First-principles data

Within DFT-r2SCAN, La5AgGa4 [P4/mmm] is found to have an E_hull of 52 meV atom⁻¹, a cohesive energy of 3.94 eV per atom, a N(EF) of 0.57 per eV per atom, a γ_band of 13.5 mJ/(mol K²) and a crystal density of 6.65 g/cm^3.
Within r2SCAN+rVV10, Fr2Al2Sb3 [C2/m] is found to have an E_hull of 31 meV atom⁻¹, a N(EF) of 0.22 per eV per atom, a γ_band of 3.64 mJ/(mol K²), a crystal density of 5.50 g/cm^3 and a formation energy per atom including spin-orbit coupling of -0.380 eV per atom.
Within DFT-r2SCAN, Y2Ni4ZnSn3 [P-4m2] is found to have an E_hull of 47 meV atom⁻¹, a cohesive energy of 4.29 eV per atom, a N(EF) of 0.63 per eV per atom, a γ_band of 14.9 mJ/(mol K²), a crystal density of 7.57 g/cm^3 and a formation energy per atom including spin-orbit coupling of -0.475 eV per atom.
Within DFT-r2SCAN, Sc3Mo3Ru10B4 [Amm2] is found to have an E_hull of 0.0 meV atom⁻¹, a cohesive energy of 6.32 eV per atom, a N(EF) of 0.30 per eV per atom, a γ_band of 14.2 mJ/(mol K²) and a crystal density of 9.30 g/cm^3.
Within DFT-r2SCAN, Ti2Ni3Si [P63/mmc] is found to have an E_hull of 19 meV atom⁻¹, a cohesive energy of 5.30 eV per atom, a N(EF) of 0.86 per eV per atom, a γ_band of 12.18 mJ/(mol K²) and a crystal density of 6.71 g/cm^3.
Within DFT-r2SCAN, CaCoNiGe2 [I-4m2] is found to have an E_hull of 0.0 meV atom⁻¹, a cohesive energy of 4.33 eV per atom, a N(EF) of 0.38 per eV per atom, a γ_band of 4.50 mJ/(mol K²) and a crystal density of 6.15 g/cm^3.
Within DFT-r2SCAN, CrNi15Ge4 [P4/mmm] is found to have an E_hull of 11 meV atom⁻¹, a cohesive energy of 4.62 eV per atom, a N(EF) of 0.58 per eV per atom, a γ_band of 27.2 mJ/(mol K²) and a crystal density of 9.23 g/cm^3.
RhPt2Ga2 [P-3m1] was studied in DFT-r2SCAN, where its E_hull equals 32 meV atom⁻¹, its cohesive energy equals 5.10 eV per atom, its N(EF) equals 0.19 per eV per atom, its γ_band equals 2.25 mJ/(mol K²), its crystal density equals 13.63 g/cm^3 and its formation energy per atom including spin-orbit coupling equals -0.577 eV per atom.
Within DFT-r2SCAN, ZrSiAs [P4/nmm] is found to have an E_hull of 64 meV atom⁻¹, a cohesive energy of 5.23 eV per atom, a N(EF) of 0.30 per eV per atom, a γ_band of 2.10 mJ/(mol K²) and a crystal density of 5.92 g/cm^3.
Within DFT-r2SCAN, Mn2FeInC [P4/mmm] is found to have an E_hull of 27 meV atom⁻¹, a cohesive energy of 4.27 eV per atom, a N(EF) of 0.22 per eV per atom, a γ_band of 2.55 mJ/(mol K²) and a crystal density of 7.43 g/cm^3.
Within DFT-r2SCAN, PtAgAu4 [Cmc21] is found to have an E_hull of 25 meV atom⁻¹, a cohesive energy of 3.72 eV per atom, a N(EF) of 0.33 per eV per atom, a γ_band of 4.74 mJ/(mol K²), a crystal density of 17.69 g/cm^3 and a formation energy per atom including spin-orbit coupling of -0.012 eV per atom.
Within DFT-r2SCAN, CuZnIn2 [Amm2] is found to have an E_hull of 99 meV atom⁻¹, a cohesive energy of 2.51 eV per atom, a N(EF) of 0.29 per eV per atom, a γ_band of 2.68 mJ/(mol K²) and a crystal density of 7.89 g/cm^3.